Computed values

ZrNb2C2 in C2/c, (131) surface by r²SCAN -> workfunction 3.7 eV
Ta5Si3N (10-12) surface in P63/mcm, No. 193 by r²SCAN -> workfunction 4.0 eV
Ti2MoC2 (20-1) surface in C2/m, No. 12 by r²SCAN -> workfunction 4.0 eV
Cu3AlSe4 (101) surface in I-42m, No. 121, Se termination above Cu, Se and Al by r²SCAN -> workfunction 6.0 eV
Nb4SiC3 in P63/mmc, (10-10) surface by r2SCAN+rVV10 -> workfunction 3.9 eV
Sr2MgZn, (110) film, about 14 Å thick (on the ordered crystal's own axes), with Hg for the outermost Zn by HSE -> workfunction 2.8 eV
Mn2Ga2Se5, Si(Ga) in a sheet, 12.5% Si substitution by r²SCAN (remark: not the ground state; doubtful) -> workfunction 3.8 eV
LaZnSi (100) surface in I-4m2, No. 119, t_film = 6.3 Å by HISS+SOC -> workfunction 3.4 eV
NbNi (110) surface in Cmcm, No. 63, NM calculation by r²SCAN -> workfunction 3.7 eV
HfZrS2Te2 in P2/m, No. 10, atomically thin sheet, 1 ML by HSEsol -> workfunction 5.1 eV
Ta3V (110) surface in Fm-3m, No. 225, t_film = 9.1 Å by r²SCAN -> workfunction 4.9 eV
GaO (001) surface in P41212, No. 92, t_film = 11.2 Å by HSE -> workfunction 5.3 eV
WMoGe2Si2 (010) surface in Amm2, No. 38, t_film = 9.2 Å by GGA-PBEsol -> workfunction 4.4 eV
h-ZrRuAs (11-21) surface, RuAs termination above Zr by r²SCAN -> workfunction 4.1 eV
A15 Mo3Si in Pm-3n, (111) surface by r²SCAN -> workfunction 4.1 eV
Mo8P5 (001) surface in Pm, No. 6, P termination above Mo by r²SCAN -> workfunction 5.1 eV
Zr2CO in I41/amd, (001) surface by r²SCAN -> workfunction 2.7 eV
Au5Ag6Cu (001) surface in Immm, No. 71, t_film = 12.0 Å by vdW-DF2 -> workfunction 5.0 eV
PrNi2Ge2 (001) surface in I4/mmm, No. 139, Pr termination above Ge by r²SCAN -> workfunction 2.5 eV
HfTaN (001) surface in P4/nmm, No. 129, N termination above Hf by r²SCAN -> workfunction 3.0 eV
Ti2MoNi (110) surface in P4/mmm, No. 123, t_film = 4.4 Å by DFT-LDA -> workfunction 4.5 eV
Nb4CrC4 in I4/m, (130) surface, no spin by GGA-PBEsol -> workfunction 3.9 eV
SmNi2P2 (103) surface in I4/mmm, No. 139, NM calculation by r²SCAN -> workfunction 3.8 eV
ScFeGe (0001) surface in P-62m, No. 189, Sc3Ge termination above Fe3Ge2 by r²SCAN -> workfunction 3.9 eV
La2Rh2Pd, (100) film, about 9 Å thick (on the ordered crystal's own axes) by vdW-DF-cx -> workfunction 2.6 eV
BaPt5Ge2 (110) surface in Immm, No. 71 by r²SCAN -> workfunction 3.6 eV
HfTiNi2 (010) surface in P21/m, No. 11, t_film = 4.0 Å by GGA-PBEsol -> workfunction 4.3 eV
CsK2 (0001) surface in P63/mmc, No. 194, Cs termination above K by r²SCAN -> workfunction 2.0 eV
Rh2IrS4 (20-1) surface in C2/m, No. 12 by r2SCAN+rVV10 -> workfunction 5.4 eV